{"compound": "TiSiO4", "space_group": "#216", "system": "positive charge carriers (holes)", "method": "HSE06+SOC", "thermopower S with 1e+18 carriers/cm³ at 600 K [μV K⁻¹]": 813, "thermopower S with 1e+19 carriers/cm³ at 600 K [μV K⁻¹]": 615, "thermopower S with 1e+20 carriers/cm³ at 600 K [μV K⁻¹]": 417, "thermopower S with 1e+21 carriers/cm³ at 600 K [μV K⁻¹]": 218}
{"compound": "SnSi2P3", "space_group": "#1", "method": "r²SCAN+rVV10", "volume per atom [Å3/atom]": 22.5}